Simulation summary

monolayer α-In2Se3 (octahedral In down) supported on TiTe2
functional: r²SCAN+rVV10
unrelaxed work of adhesion: 0.254 J/m2
vertical separation d_z at the interface: 3.51 Å
work function Φ of the contact: 5.00 eV
ΔE_vac on adding the sheet: -1.03 eV

monolayer MoSi2N4 supported on CuZn(110)
functional: r²SCAN+rVV10
unrelaxed work of adhesion: 0.348 J/m2
vertical separation d_z at the interface: 3.43 Å
work function Φ of the contact: 4.86 eV
ΔE_vac on adding the sheet: -0.503 eV

monolayer WS2 supported on TaC(100)
functional: r²SCAN+rVV10
unrelaxed work of adhesion: 0.683 J/m2
vertical separation d_z at the interface: 2.99 Å
work function Φ of the contact: 3.64 eV
ΔE_vac on adding the sheet: 0.433 eV

monolayer GeSe supported on TiC(100)
functional: r²SCAN+rVV10
remark: the sheet didn't stay whole
unrelaxed work of adhesion: 0.847 J/m2
vertical separation d_z at the interface: 2.851 Å
work function Φ of the contact: 4.639 eV
ΔE_vac on adding the sheet: 0.362 eV

monolayer GaTe supported on Pt(100)
functional: r²SCAN+rVV10
unrelaxed work of adhesion: 1.564 J/m2
vertical separation d_z at the interface: 2.313 Å
work function Φ of the contact: 5.820 eV
ΔE_vac on adding the sheet: -1.353 eV

monolayer WSi2N4 supported on 1T-TaSe2
functional: r²SCAN+rVV10
unrelaxed work of adhesion: 0.307 J/m2
vertical separation d_z at the interface: 3.35 Å
work function Φ of the contact: 4.82 eV

monolayer ZrS2 on PdBi2
functional: r²SCAN+rVV10
unrelaxed work of adhesion: 0.441 J/m2
vertical separation d_z at the interface: 3.17 Å
work function Φ of the contact: 3.81 eV
ΔE_vac on adding the sheet: 1.46 eV

monolayer GaSe on Ir(110)
functional: r²SCAN+rVV10
unrelaxed work of adhesion: 1.346 J/m2
vertical separation d_z at the interface: 2.267 Å
work function Φ of the contact: 4.860 eV